DFT results

rVV10 run on H3Nb2S6Ta in Cm finished: unit cell volume = 371.4 Å³, number of atoms in the cell = 24, volume per atom = 15.48 Å³
HSE06 hybrid DFT run on CsHfO3Tl in Ama2 finished: unit cell volume = 491.3 Å³, number of atoms in the cell = 24
HSE06 hybrid DFT run on HfIn2Sn in I-4m2 finished: unit-cell volume (Z = 2) = 179.3 Å³
PET-OMat-S (machine-learned potential) run on Ir4Ni4Ge3Si5 in Pm finished: volume of the conventional unit cell = 224.1 Å³, number of formula units Z = 1
rVV10 run on Heusler ScPd2In in Fm-3m finished: unit cell volume = 289.8 Å³, number of atoms in the cell = 16
PET-OMat-S (machine-learned potential) run on Sr3Sc3In2C2 in P-4m2 finished: unit-cell volume = 248.4 Å³, number of formula units Z = 1, volume per atom = 24.84 Å³
r2SCAN meta-GGA run on GePtS in P213 finished: conventional cell volume = 205.4 Å³, number of atoms in the cell = 12
r²SCAN+rVV10 run on CuGa2Te4 in Aem2 finished: cell volume V = 802.4 Å³, number of atoms in the cell = 28, volume per atom = 28.66 Å³
r2SCAN meta-GGA run on Ba4CuO5 in Immm finished: cell volume (Z = 2) = 374.6 Å³, volume per atom = 18.73 Å³
HSE06 hybrid DFT run on ZrNbV4 in F-43m finished: unit cell volume (Z = 4) = 370.8 Å³
r2SCAN meta-GGA run on Fe2P-type dimanganese phosphide in P-62m finished: volume of the unit cell = 112.0 Å³, number of formula units Z = 3
r²SCAN+rVV10 run on Ba5Cu4Pd4 in R-3m finished: unit cell volume (hexagonal axes) = 1091 Å³, number of formula units Z = 3
r2SCAN meta-GGA run on Ac2O2Se in P-3m1 finished: unit cell volume = 115.8 Å³, number of atoms in the cell = 5
MACE-MPA-0 (machine-learned potential) run on BaZnSn in P63/mmc finished: unit cell volume (6 atoms) = 193.2 Å³
r2SCAN meta-GGA run on Cs3Na2O18Ti8 in C2/m finished: unit cell volume (62 atoms) = 926.3 Å³
r²SCAN0 run on PdGa7Rh8F48 in P-1 finished: volume of the unit cell (64 atoms) = 741.8 Å³